Calculated properties

- Ti5CuAl4 (P4/mmm): N12 average DOS within approximately ±0.2 eV of the Fermi level 0.865 states/eV per atom
- MgSbTe2Br (C2/m), on the lattice of MgSbSe2Br: DFT-LDA computed band gap 0.94 eV
- RbIO3 (R3m): r²SCAN (remark: signs depend on the cell's orientation) purely electronic Pockels coefficient r33 -2.98 pm/V, purely electronic Pockels coefficient r51 -2.61 pm/V, purely electronic Pockels coefficient r13 -2.25 pm/V, purely electronic Pockels coefficient r22 1.36 pm/V
- I-42d CuInSe2(110) on F-43m InP(110): HSE (remark: this method missed its lab check) conduction band offset of CuInSe2 with respect to InP -0.39 eV
- SrYFe2O5 (P4/mmm): GGA-PBEsol (remark: without LO-TO splitting) ω_max(Γ) 607 cm^-1
- Pt4Ge5 (Cmc21): r²SCAN density ρ 12.38 g/cm3, decomposition energy ΔEd (compound minus competing phases) 64 meV/atom, crystal binding energy relative to isolated atoms 5.05 eV per atom, electronic density of states at the Fermi level N(EF) 0.26 per eV per atom
- BiBSe3O9 (P21/c): r2SCAN shifted to the HSE06 gap with spin–orbit coupling n(589 nm) nearly ⊥ bc 2.02, refractive index at 589 nm at 5° to the c axis 2.08, refractive index along the b axis at 589 nm 2.10
- K5PoO6 (C2/m): HSE computed smallest valence-to-conduction band separation at the same k-point 0.58 eV
- BaRuV2O8 (C2/m): r²SCAN B/G 1.86, longitudinal sound velocity vL 4.75 km s⁻¹, vt 2.66 km s⁻¹, Debye-averaged speed of sound 2.96 km s⁻¹, TD 354 K, minimal lattice thermal conductivity (k_min) 0.91 W/m·K
- Sb2O(SO4)2 (P41212): r²SCAN peak center of the strongest Raman line 77 cm^-1, percentage share of the strongest Raman line in the spectrum's area 10, absolute Raman scattering efficiency of the strongest line 110 ×10⁻⁹ per cm per sr, Raman scattering efficiency dS/dΩ summed over all modes 1100 ×10⁻⁹ per cm per sr, average electronic dielectric constant 3.19
- Fe2MoO6 (Cm): r2SCAN+U net magnetization 0.00 μ_B/atom
- Mn2Ga2Si (P-3m1): r²SCAN net magnetization 0.96 μ_B/atom